We ran r²SCAN on Ca3Ga2Ge2 (#71) and found that its states at the Fermi level per eV per atom of its element (Ca 3d) is 0.27, its states at the Fermi level per eV per atom of its element (Ga 4s) is 0.041, its states at the Fermi level per eV per atom of its element (Ga 4p) is 0.20, its states at the Fermi level per eV per atom of its element (Ge 4s) is 0.002 and its states at the Fermi level per eV per atom of its element (Ge 4p) is 0.15. We ran r²SCAN on Au4In5Sr2 (#71) and found that its states at the Fermi level per eV per atom of its element (Sr 4d) is 0.38, its states at the Fermi level per eV per atom of its element (Au 5d) is 0.070, its states at the Fermi level per eV per atom of its element (In 5s) is 0.070 and its states at the Fermi level per eV per atom of its element (In 5p) is 0.41. When La2MnScSe6 (#14) is calculated with r2SCAN+rVV10, the states at the Fermi level per eV per atom of its element (La 5d) is 0.005, the states at the Fermi level per eV per atom of its element (La 4f) is 0.003, the states at the Fermi level per eV per atom of its element (Mn 3d) is 0.061, the states at the Fermi level per eV per atom of its element (Sc 3d) is 0.022 and the states at the Fermi level per eV per atom of its element (Se 4p) is 0.037. We ran r²SCAN on AgPdPt (#156) and found that its states at the Fermi level per eV per atom of its element (Pd 4d) is 1.59, its states at the Fermi level per eV per atom of its element (Pt 5d) is 1.10 and its states at the Fermi level per eV per atom of its element (Ag 4d) is 0.12.